First-principles data

r2SCAN meta-GGA gives tetragonal Sc$_2$Pt$_9$Ge (P4/mmm) a magnitude of e²qQ/h at the Ge site of 1.37 MHz and a highest NQR transition frequency for Ge of 0.229 MHz.
r2SCAN+rVV10 and r2SCAN gives tetragonal AgMg$_2$GaTe$_4$ (I$\bar{4}$2m) a Frohlich coupling strength for holes of 0.581, a stabilisation energy of the hole polaron of 17 meV and an average LO phonon energy of 29 meV.
r2SCAN+rVV10 predicts that amorphous Si79B21 oxynitride with 29% N (remark: a learned potential made the glass) has an isochoric specific heat capacity from harmonic phonons at 500 K of 1.01 kJ/(kg K) and an isochoric specific heat capacity from harmonic phonons at 600 K of 1.08 kJ/(kg K).
r2SCAN meta-GGA gives orthorhombic MgSe$_2$ (Pnnm) an electron effective mass of 0.46 m0.
r2SCAN+U predicts that tetragonal MgFeAlO$_4$ (P4$_1$22) (300 K) has a cubic force at classical thermal amplitudes (% of harmonic) of 13, a percent 4-phonon contribution to τ⁻¹ of heat-carrying phonons of 2 and a percentage of lattice thermal conductivity from wave-like tunnelling of 3.
PET-OMat-S (machine-learned potential) gives cubic V$_3$Sb (Pm$\bar{3}$n) (fixed V$_3$Ge cell) a wavenumber of the lowest-lying optical phonon at the Brillouin zone centre (negative if imaginary) of 130.4 cm^-1.
r2SCAN meta-GGA predicts that orthorhombic SrPt$_2$Ge (Pnma) has an EFG V$_{zz}$ (Sr) of 3.78 ×10²¹ V/m², an EFG asymmetry parameter η at the Sr site of 0.84, a magnitude of e²qQ/h at the Sr site of 27.8 MHz, a highest NQR transition frequency for Sr of 4.37 MHz and an EFG V$_{zz}$ (Ge) of 6.55 ×10²¹ V/m².
HSE06 hybrid DFT predicts that tetragonal CuGaAl$_4$Se$_8$ (P$\bar{4}$2m) has a calculated lowest direct bandgap of 2.22 eV and a calculated electronic band gap E$_g$ with SOC included of 2.01 eV.
r2SCAN meta-GGA predicts that WNi2Rh3 (Cmmm) has a spectral position of the reflectivity minimum of 490 nm and a R$_{min}$ at the reflectivity dip of 65 %.
r2SCAN meta-GGA gives rhombohedral MgSc$_2$GeO$_6$ (R3) a ΔH$_f$ of -3.1 eV atom⁻¹.
r2SCAN+D3(BJ) predicts that monoclinic GaAl$_3$AsP$_2$Sb (Cm) has a mean atomic volume of 23 Å^3/atom.
MACE-MPA-0 (machine-learned potential) predicts that orthorhombic Cd$_2$MnPN$_4$ (Fmm2) has a ΔH$_f$ of -0.1 eV atom⁻¹.
r2SCAN+rVV10 gives an ultrathin sheet of trigonal SnBiSe (P3m1) (1-layer slab) a cleavage energy of 0.8 J m-2.
r2SCAN meta-GGA gives monoclinic Cu$_6$AuZn$_2$ (C2/m) a C$_{46}$ of -1.0 GPa.
r2SCAN+rVV10 predicts that tetragonal La$_4$Bi$_4$O$_3$S$_8$F (I$\bar{4}$2m) has an interband part of Im ε(ω) at a photon energy of 3 eV of 8.2 and an interband part of Im ε(ω) at a photon energy of 5 eV of 6.1.
r2SCAN meta-GGA predicts that tetragonal Zr$_2$SnSiTe$_2$ (P$\bar{4}$m2) has an EFG V$_{zz}$ (Zr) of -3.25 ×10²¹ V/m², an EFG asymmetry parameter η at the Zr site of 0.25, a magnitude of e²qQ/h at the Zr site of 13.8 MHz, a highest NQR transition frequency for Zr of 4.10 MHz, an EFG V$_{zz}$ (Sn) of -22.6 ×10²¹ V/m² and an EFG asymmetry parameter η at the Sn site of 0.00.
r2SCAN+rVV10 gives CaY2Te3 (Immm) a (ρλ)_max (worst transport axis) of 24.4 ×10⁻¹⁶ Ω m².
r2SCAN meta-GGA gives TiSi2-type TiGe$_2$ (ε$_{biax}$ = +1% in the (001) plane) a wavenumber of the lowest-lying optical phonon at the Brillouin zone centre (negative if imaginary) of 92.22 cm^-1.
r2SCAN meta-GGA predicts that monoclinic SrSiS$_3$ (C2/m) (remark: has imaginary modes; without LO-TO splitting) has a top zone-centre optical mode of 596 cm^-1.
r2SCAN meta-GGA predicts that cubic MoFe$_4$Ni (F$\bar{4}$3m) has a mean atomic volume of 12 Å^3/atom.
r2SCAN meta-GGA gives trigonal NaInSnF$_6$ (P312) (ε$_{biax}$ = -0.5% in the (0001) plane) (remark: without LO-TO splitting) a top zone-centre optical mode of 545 cm^-1.
r2SCAN meta-GGA predicts that trigonal TiVP$_2$ (P$\bar{3}$m1) has a nearest-neighbour V–P distance of 2.46 Å and a nearest-neighbour Ti–P distance of 2.49 Å.
rev-vdW-DF2 gives Tb$_3$Fe$_5$O$_{12}$ garnet a bulk modulus B of 157 GPa.
r2SCAN on a learned potential's paths predicts that Sr migration by the vacancy mechanism in SrGeOSe2 (P212121) (charge: 2, path: the easiest) has an activation barrier for hopping of 0.86 eV.